DFT results

Q: What does DFT-r2SCAN give for Y3MnPt12 (space group P4/mmm, No. 123)?
A: The net magnetic moment μ is 0.0 μB/atom.

Q: What does r2SCAN+D4 give for C2H6Te2 (space group C2/c, No. 15)?
A: The net magnetic moment μ is 0.0 μB/atom.

Q: What does r2SCAN+rVV10 give for Sr3CrAs3 (space group Cmce)?
A: The net magnetic moment μ is 0.4 μB/atom.

Task: estimate the r2SCAN+rVV10 result for K2ZnMo2O8 (space group P-4, No. 81).
Answer: net magnetic moment μ 0.0 μB/atom